Computed values

SnRbCsF6 (space group P3m1, no. 156), +2% biaxial strain in the (10-10) plane by PBEsol → unit-cell edge length c 5.007 angstrom, theoretical density 4.505 g cm⁻³, mean NN distance 2.217 angstrom, distance from tin to the closest atom in its first coordination shell 1.989 angstrom, longest Sn–X distance (X = first-shell neighbor) 1.996 angstrom, strain along the (10-10) plane normal -1.583 %
tetragonal lead titanium oxide, +1.6% biaxial strain in the (001) plane by PBEsol (remark: doubtful) → unit-cell edge length c 4.085 angstrom, longest Pb–X distance (X = first-shell neighbor) 2.808 angstrom, strain along the (001) plane normal -4.075 %; vs experiment: unstrained PbTiO3 (tetragonal, P4mm): a = 3.897, c = 4.144 Å